Computed values

[MACE-MPA-0+D3(BJ) (machine-learned potential)] Br2 Cs2 I4 Na1 Rh1 (C2/m, #12): softest optical mode frequency at q = 0 (negative if unstable) = 25.80 cm-1